Calculated properties

CsNp2O7 (Pm, monoclinic) was studied in r2SCAN+U, where its volume of the unit cell (10 atoms) equals 174.5 Å³.
Within Stillinger-Weber (force field), Zn2Hg2S3Se (R3m, rhombohedral) is found to have a unit cell volume (hexagonal axes) of 555.1 Å³ and a number of formula units Z of 3.